MACE-MPA-0 (machine-learned potential) gives AlIn4GaP4As2 (Cm) a unit cell volume (24 atoms) of 613.1 Å³ and a volume per atom of 25.54 Å³.
DFT (PBEsol) predicts that Au7Si2 (P-3m1) has a unit cell volume (Z = 1) of 150.7 Å³.
DFT (PBEsol) gives Sr2HfNiO6 (Fm-3m) a unit cell volume of 472.0 Å³ and a number of formula units Z of 4.
r2SCAN+D4 predicts that ordered CdS0.75Se0.25 (Pmmm) has a unit cell volume (8 atoms) of 166.1 Å³.